Computed values

We ran HSE06 hybrid DFT on a (101) thin film of La3Ta2N6 (about 12 Å thick, with V for the outermost Ta) and found that its density of states within about 0.2 eV of the Fermi energy is 0.159 states/eV per atom. When MgZrPdHg in #216 is calculated with DFT (PBEsol), the density of states within about 0.2 eV of the Fermi energy is 0.528 states/eV per atom, the average Fermi velocity is 5.060 10⁵ m/s, the Hill shear modulus is 33.27 GPa, the Young's modulus (Voigt–Reuss–Hill average) is 91.15 GPa, the elastic stiffness c11 is 139.9 GPa and the elastic stiffness c12 is 105.0 GPa. We ran vdW-DF3-opt2 on the TaNi2Al3 (1 1 0) surface in #123 (6.1 Å film) and found that its density of states within about 0.2 eV of the Fermi energy is 0.663 states/eV per atom. When ordered CGe0.5Si0.5 in #160 is calculated with GFN1-xTB (tight binding), the density of states within about 0.2 eV of the Fermi energy is 0.297 states/eV per atom. When Pd2In3 in P-3m1 (+2% uniaxial strain along [11-20]) is calculated with revTPSS, the density of states within about 0.2 eV of the Fermi energy is 0.304 states/eV per atom. We ran SCAN on YPt4Ag in #216 and found that its density of states within about 0.2 eV of the Fermi energy is 0.715 states/eV per atom. When ordered Sn0.2Ge0.8 in #160 (at 3 GPa) is calculated with DFT (PBEsol), the density of states within about 0.2 eV of the Fermi energy is 0.051 states/eV per atom. When Hf2PdAu in #225 is calculated with PBEsol+SOC, the density of states within about 0.2 eV of the Fermi energy is 1.011 states/eV per atom. We ran LAK on Mg2Sc6N in #225 and found that its density of states within about 0.2 eV of the Fermi energy is 0.740 states/eV per atom. When AlRuGa in #47 is calculated with r2SCAN meta-GGA, the density of states within about 0.2 eV of the Fermi energy is 0.338 states/eV per atom, the average Fermi velocity is 8.600 10⁵ m/s, the direction-averaged ω_p is 6.661 eV and the product of resistivity and electron mean free path, averaged over directions is 10.21 10⁻¹⁶ Ω m². When W2Si3C5 in #160 is calculated with HSE06 hybrid DFT, the density of states within about 0.2 eV of the Fermi energy is 0.231 states/eV per atom. When MoCoAl5 in #123 is calculated with r2SCAN meta-GGA, the density of states within about 0.2 eV of the Fermi energy is 0.436 states/eV per atom, the spin polarization near the Fermi level is -1.14 % and the maximum site-projected spin moment is 0.906 Bohr magnetons.